DFT results

crystal & space group & functional & result \\
\hline
WSr$_{2}$N$_{3}$ & C2/c, No. 15 & r²SCAN & volume of the unit cell (48 atoms) 794.9 Å³; volume per atom 16.56 Å³ \\
InV$_{4}$Dy$_{7}$Ge$_{12}$ & P4/m, No. 83 & GGA-PBE & volume of the unit cell (Z = 1) 492.0 Å³ \\